First-principles data

Q: What does r²SCAN give for Zr3Ca5F22 (P21212, no. 18) (remark: signs depend on the cell's orientation)?
A: The r52 (ionic) is 0.23 pm/V, the r63 (ionic) is -0.18 pm/V and the r41 (ionic) is 0.00 pm/V.

Q: What does r²SCAN give for Zn2SeS (R3m, no. 160) (remark: signs depend on the cell's orientation)?
A: The r33 (ionic) is -0.34 pm/V, the r22 (ionic) is 0.30 pm/V, the r51 (ionic) is 0.21 pm/V and the r13 (ionic) is 0.21 pm/V.

Task: estimate the r2SCAN and r2SCAN+rVV10 result for brushite (CaHPO4·2H2O) (remark: signs depend on the cell's orientation).
Answer: r33 (ionic) -1.07 pm/V, r51 (ionic) 0.27 pm/V, r42 (ionic) -0.36 pm/V, r31 (ionic) 0.48 pm/V, r13 (ionic) 0.20 pm/V and r11 (ionic) 0.33 pm/V

Task: estimate the r2SCAN and r2SCAN+rVV10 result for WOBr4 (I4, no. 79) (remark: signs depend on the cell's orientation).
Answer: r33 (ionic) 15.2 pm/V, r13 (ionic) 1.85 pm/V, r51 (ionic) 1.05 pm/V and r41 (ionic) 0.51 pm/V